Ba6Pt2AuN (R3) / r2SCAN / energy above hull: 78 meV/atom / cohesive energy: 3.83 eV/atom / density: 6.44 g/cm³ / formation energy with spin-orbit coupling: -0.619 eV/atom
Cs3Pb2Br4Cl3 (#44) / r2SCAN+rVV10 / energy above hull: 26 meV/atom / cohesive energy: 3.24 eV/atom / density: 4.31 g/cm³ / formation energy with spin-orbit coupling: -1.657 eV/atom